triclinic MoNaSi₂O₆ (P1̄, #2); DFT-r2SCAN; crystallographic density Dx: 4.09 g/cm3; signed distance to the hull of all other phases (positive above): 8 meV per atom; atomisation energy per atom: 5.91 eV atom⁻¹
cubic Zn₂MgAc (Fm3̄m, #225); DFT-r2SCAN; crystallographic density Dx: 6.56 g/cm3; atomisation energy per atom: 2.28 eV atom⁻¹; DOS at EF: 0.43 per eV per atom
B2 BeNi; DFT-r2SCAN; crystallographic density Dx: 6.48 g/cm3; atomisation energy per atom: 4.69 eV atom⁻¹; DOS at EF: 0.53 per eV per atom; vs lab value: density 6.252 g/cm³ (X-ray density)
CoF4 (Cccm); r²SCAN+U; crystallographic density Dx: 3.18 g/cm3
B19 PdTi; DFT-r2SCAN; crystallographic density Dx: 8.25 g/cm3; signed distance to the hull of all other phases (positive above): 6 meV per atom; atomisation energy per atom: 4.94 eV atom⁻¹; DOS at EF: 0.92 per eV per atom
K2NiF4-type SnBa₂O₄; DFT-r2SCAN; crystallographic density Dx: 6.60 g/cm3; signed distance to the hull of all other phases (positive above): -30 meV per atom; atomisation energy per atom: 5.28 eV atom⁻¹; vs lab value: SnBa2O4 (I4/mmm): density 6.4 g/cm³ (nanostructure, experimental, nanocrystalline powder, hydrostatic in toluene)
orthorhombic Pb₂LiBr₅ (Pbam, #55); r²SCAN+rVV10; crystallographic density Dx: 6.04 g/cm3; atomisation energy per atom: 3.11 eV atom⁻¹
tetragonal CdCu₂GeS₄ (I4̄2m, #121); DFT-PBE; crystallographic density Dx: 4.49 g/cm3; atomisation energy per atom: 3.39 eV atom⁻¹; vs lab value: CdCu2GeS4 (orthorhombic, Pmn21): density 4.6 g/cm³ (calculated from X-ray cell)
TaRe2P2 (Pmm2); DFT-PBE; crystallographic density Dx: 13.55 g/cm3; signed distance to the hull of all other phases (positive above): 285 meV per atom; atomisation energy per atom: 6.43 eV atom⁻¹; DOS at EF: 0.52 per eV per atom
scrutinyite (PbO₂); r²SCAN+rVV10; crystallographic density Dx: 9.79 g/cm3; signed distance to the hull of all other phases (positive above): -57 meV per atom; atomisation energy per atom: 3.96 eV atom⁻¹; vs lab value: density 9.75 g/cm³ (α (columbite type)); PbO2 (tetragonal, P42/mnm): cohesive energy 3.3235 eV per atom (0 K)
Li2ZnSiO4 (Pmn21); DFT-r2SCAN; crystallographic density Dx: 3.54 g/cm3; signed distance to the hull of all other phases (positive above): -36 meV per atom; atomisation energy per atom: 5.08 eV atom⁻¹
trigonal LiSbTeO₆ (P312, #149); DFT-r2SCAN; crystallographic density Dx: 5.32 g/cm3; signed distance to the hull of all other phases (positive above): 1 meV per atom; atomisation energy per atom: 4.05 eV atom⁻¹